With PBEsol+D3(BJ), we obtain for Ga5AlP4Bi2 (Pmm2) a density of states within about 0.4 eV of the Fermi energy of 0.065 states/eV per atom.
With HSE, we obtain for the Ag2AlBO4 (1 2 3) surface (I-4) (top layer O (out of AgO), then O, BO, Al and Ag, from the bulk band edges) a conduction band minimum below the vacuum level of 4.90 eV.
Calculations on La2Co2Zn3 (C2/m) with r²SCAN yield an elastic stiffness C44 of 35.0 GPa, an elastic stiffness C55 of 26.0 GPa, an elastic stiffness C66 of 12.1 GPa, an elastic stiffness C15 of 0.5 GPa, an elastic stiffness C25 of -0.2 GPa and an elastic stiffness C35 of -1.4 GPa.
With HSE, we obtain for ScTiPbN (P-6m2) (remark: doubtful: it includes the strain energy of another functional's geometry) an energy relative to the P-3m1 ordering with 0% unlike pairs of 21.32 meV atom⁻¹.
Calculations on Gd3Os4Ge13 (Pm-3n) with r²SCAN yield a DOS(EF) of 0.36 per eV per atom.
With Boltzmann equation in r2SCAN+rVV10, with As's mass set to 31, we obtain for zinc-blende GaAs (F-43m) (temperature: 300, mass of: As, mass: 31.0) a directionally averaged κL at 300 K from the r2SCAN phonon BTE with one element's mass altered of 89.87 W/(m K), a largest principal value of the r2SCAN BTE lattice thermal conductivity tensor at 300 K with the mass of one element artificially altered of 89.87 W/(m K), a κ_lat along the lowest-conductivity axis (T = 300 K, BTE, r²SCAN, mass of one atomic species changed) of 89.87 W/(m K), a lattice thermal conductivity anisotropy κ_max/κ_min at 300 K with one element's mass changed (BTE, r2SCAN) of 1.00, a mean phonon thermal conductivity of the isotopically pure crystal at 300 K from the Boltzmann transport equation in r2SCAN, with the mass of one element altered of 100.84 W/(m K) and a mean relative phonon linewidth at 300 K (BTE, r2SCAN, one element's mass changed) of 0.34 %.
Calculations on cubic Mg3N2 with HSE yield a calculated energy band gap of 2.75 eV. Experiment gives it a band gap of 2.8 eV (anti-bixbyite).
With SevenNet-l3i5 (machine-learned potential), we obtain for Mg2Zr2PdAuIn2 (P-4m2) a ΔHf of -0.38 eV per atom.